Within DFT (PBEsol), zinc blende Si$_{0.5}$Ge$_{0.5}$ ((001)-plane biaxial strain: -1.5%) (remark: doubtful: the gap is so narrow that the bands may be inverted) is found to have a harmonic average of the effective mass of holes over crystal directions of 0.150 m₀.
Within DFT-LDA, AlB$_{2}$N$_{2}$P in I$\bar{4}$m2 ((001)-plane biaxial strain: -1.2%) is found to have a harmonic average of the effective mass of holes over crystal directions of 0.365 m₀, an E(ε) − E(0) of 3.593 meV per atom and a direction-averaged in-plane stress σ$_{ip}$ (positive for tension) of -5.376 GPa.
ordered Hg$_{0.5}$Zn$_{0.5}$S in Cm was studied in DFT (PBEsol), where its harmonic average of the effective mass of holes over crystal directions equals 0.161 m₀.
Within DFT-LDA, SrSiS$_{2}$F$_{2}$ in Pmn2$_{1}$ (remark: doubtful) is found to have a harmonic average of the effective mass of holes over crystal directions of 4.904 m₀.
perovskite potassium magnesium hydride (ε_[111] = -1.5%, uniaxial) was studied in mBJ, where its harmonic average of the effective mass of holes over crystal directions equals 1.108 m₀.
LaSi$_{2}$TaO$_{8}$ in I$\bar{4}$m2 was studied in rSCAN (remark: doubtful), where its harmonic average of the effective mass of holes over crystal directions equals 1.328 m₀.
Within DFT (PBE), InGaO3 in Cm (+0.75% shear strain between [010] and [100]) (remark: doubtful) is found to have a harmonic average of the effective mass of holes over crystal directions of 2.598 m₀.
B$_{4}$SbAs$_{2}$P in P$\bar{4}$2m was studied in DFT (PBEsol), where its harmonic average of the effective mass of holes over crystal directions equals 0.239 m₀.
Within revPBE+D3(BJ), GeSiC2 in P-4m2 is found to have a harmonic average of the effective mass of holes over crystal directions of 0.427 m₀.
Within DFT (PBEsol), ordered Sn$_{0.5}$Ge$_{0.5}$C in Cm is found to have a harmonic average of the effective mass of holes over crystal directions of 0.376 m₀.
Within r2SCAN+rVV10, delta-HAlO$_{2}$ in Pmn2$_{1}$ is found to have a harmonic average of the effective mass of holes over crystal directions of 1.179 m₀.
Within DFT-LDA, ScGa$_{2}$AlN$_{4}$ in Cmmm (remark: doubtful) is found to have a harmonic average of the effective mass of holes over crystal directions of 0.648 m₀.
Within DFT (PBEsol), BaPbTi$_{2}$O$_{6}$ in Amm2 (ε_[001] = -0.8%, uniaxial) (remark: doubtful) is found to have a harmonic average of the effective mass of holes over crystal directions of 0.919 m₀.
Within DFT (PBE), Li$_{7}$AgAuN$_{3}$ in R3m is found to have a harmonic average of the effective mass of holes over crystal directions of 1.545 m₀, a Hill shear modulus of 38.25 GPa, a polycrystalline Young's modulus (Hill) of 95.98 GPa and a highest zone-center phonon frequency of the computed cell of 709.8 cm-1.
Within PW91, cesium silver antimony chloride double perovskite (pressure: 2 GPa) is found to have a harmonic average of the effective mass of holes over crystal directions of 0.367 m₀.
Na$_{4}$H$_{3}$I in Pm$\bar{3}$m was studied in DFT (PBEsol), where its harmonic average of the effective mass of holes over crystal directions equals 1.290 m₀, its Hill shear modulus equals 12.22 GPa, its polycrystalline Young's modulus (Hill) equals 30.08 GPa, its highest zone-center phonon frequency of the computed cell equals 510.7 cm-1, its Hill-averaged Poisson ratio equals 0.231 and its polycrystalline P-wave velocity equals 4.107 km/s.